## HfPtSi2 (space group Pmc21)
PET-OMat-S (machine-learned potential) results
unit cell volume: 132.9 Å³
number of formula units Z: 2
volume per atom: 16.61 Å³

## Sn2OF2 (space group C2/m)
r2SCAN meta-GGA results
unit cell volume (20 atoms): 379.0 Å³
volume per atom: 18.95 Å³

## Nb2Mo4IrPt (space group Pm)
PET-OMAD-S (machine-learned potential) results
unit cell volume (Z = 1): 125.5 Å³

## ordered Cd0.5Zn0.5S (space group P-4m2)
PET-MAD-S 1.6+D3(BJ) (machine-learned potential) results
unit cell volume: 87.79 Å³
number of atoms in the cell: 4